Computed values

(0 1 0)-oriented Cd2SeTe surface [Cm], 6.7 Å film by HISS -> computed band gap 2.7 eV
CuGa2Hf6 [P-62m] by mBEEF -> computed band gap 0.0 eV